{"compound": "cubic NiPtV6", "space_group": "Pm-3", "system": "at the lattice parameters of Ta6NiPt", "method": "DFT (PBEsol)", "min. optical phonon freq. at Γ (imag. as negative) [1/cm]": 63.71}
{"compound": "tetragonal CaO4W", "space_group": "I41/a", "system": "uniaxially strained by +2% along [001]", "observed": "unstrained CaO4W (I41/a): electronic permittivity 3.5 (single crystal, along c); unstrained CaO4W (scheelite, I41/a): refractive index 1.92 (at 589 nm, mean index), size of the birefringence 0.017 (at 589 nm)", "method": "r2SCAN meta-GGA", "min. optical phonon freq. at Γ (imag. as negative) [1/cm]": 80.80, "direction-averaged optical dielectric constant": 3.570, "n_avg (long-wavelength limit, mean over directions)": 1.889, "ne − no": 0.013}
{"compound": "rhombohedral Ga3In2P4Sb", "space_group": "R3m", "system": "+0.8% (0001) biaxial strain", "method": "PET-MAD-S 1.6 (machine-learned potential)", "min. optical phonon freq. at Γ (imag. as negative) [1/cm]": 39.23}
{"compound": "PbCl4", "space_group": "I-42m", "system": "at 1.5 GPa", "method": "sX-LDA", "min. optical phonon freq. at Γ (imag. as negative) [1/cm]": 68.88}
{"compound": "hexagonal AuCZr2", "space_group": "P63/mmc", "method": "DFT (PBEsol)", "min. optical phonon freq. at Γ (imag. as negative) [1/cm]": 46.69, "e-ph resistivity at 300 K (I ∥ ab) [μΩ·cm]": 39.67, "c-axis electron-phonon resistivity at 300 K [μΩ·cm]": 74.97, "e-ph coupling constant": 0.730, "electron mean free path at 300 K [nm]": 2.542}
{"compound": "monoclinic C2H2O4", "space_group": "P21/c", "method": "PBEsol+D3", "min. optical phonon freq. at Γ (imag. as negative) [1/cm]": 88.81}
{"compound": "Rb2TlPO4", "space_group": "I-42m", "method": "SevenNet-l3i5+D3(BJ) (machine-learned potential)", "min. optical phonon freq. at Γ (imag. as negative) [1/cm]": -60.92}
{"compound": "rhombohedral AsScSeZn", "space_group": "R3m", "method": "PET-OMat-S (machine-learned potential)", "min. optical phonon freq. at Γ (imag. as negative) [1/cm]": 38.56}
{"compound": "rhombohedral Bi2NaO6Ta", "space_group": "R3", "method": "r2SCAN meta-GGA", "min. optical phonon freq. at Γ (imag. as negative) [1/cm]": 77.75, "direction-averaged optical dielectric constant": 5.059, "n_avg (long-wavelength limit, mean over directions)": 2.249, "ne − no": -0.106}
{"compound": "trigonal MgS2Te4Zn5", "space_group": "P3m1", "system": "6 GPa", "method": "r2SCAN meta-GGA", "min. optical phonon freq. at Γ (imag. as negative) [1/cm]": 23.43}
{"compound": "tetragonal Au3Hf2Zn", "space_group": "P4mm", "method": "DFT (PBEsol)", "min. optical phonon freq. at Γ (imag. as negative) [1/cm]": 56.22}
{"compound": "Ga2PSb", "space_group": "R3m", "system": "-2.4% biaxial strain in the (0001) plane", "method": "DFT (PBEsol)", "min. optical phonon freq. at Γ (imag. as negative) [1/cm]": 35.97}